* Cs2MnSnTe4 in #70: r2SCAN+rVV10 rms displacement along one axis at 298 K (Cs) 0.194 Å, rms displacement along one axis at 298 K (Mn) 0.169 Å, rms displacement along one axis at 298 K (Sn) 0.149 Å, rms displacement along one axis at 298 K (Te) 0.169 Å
* IrI2Br2 in #98: r2SCAN+rVV10 volume 31.2 Å³/atom
* BeZn3S4 in Amm2: DFT (LDA) (remark: doubtful: it includes the strain energy of another functional's geometry) energy of formation -0.93 eV/atom
* Rb3PdH5 in #127: DFT-r2SCAN energy above hull 0.0 meV/atom, cohesive energy 2.33 eV/atom, density 3.40 g/cm³
* SrAmO4 in #57: DFT-r2SCAN hole mass (along b) 2.2 m_e, hole mass (along c) 5.6 m_e, hole mass (along a) 6.0 m_e
* Nd3AgSiSe7 in #173: r2SCAN+rVV10 (remark: 4f levels left out) energy above hull 0.0 meV/atom, density 6.28 g/cm³
* HfIrAl5 in #123: DFT-r2SCAN energy of formation -0.63 eV/atom
* FeScF6 in #148, at the lattice parameters of FeAuF6: LDA+U largest spin moment on one atom 4.244 μB
* Ta2MnPd8 in #12: DFT-r2SCAN largest spin moment within a sphere 4.22 μB
* PdGeSeS2 in #12, electrons in the conduction band: HSE06+SOC Seebeck coefficient at 900 K (doping 1e+18 per cm³) -668 μV/K, Seebeck coefficient at 900 K (doping 1e+19 per cm³) -471 μV/K, Seebeck coefficient at 900 K (doping 1e+20 per cm³) -282 μV/K, Seebeck coefficient at 900 K (doping 1e+21 per cm³) -133 μV/K
* Cu7Cd4As in Pnnm: DFT-r2SCAN nearest neighbours (Cu–As) 2.45 Å, nearest neighbours (Cu–Cu) 2.47 Å, nearest neighbours (Cu–Cd) 2.76 Å
* BaTeF in #12: r2SCAN+rVV10 mean Bader basin volume (Ba) 25.5 Å³, mean Bader basin volume (Te) 42.5 Å³, mean Bader basin volume (F) 14.8 Å³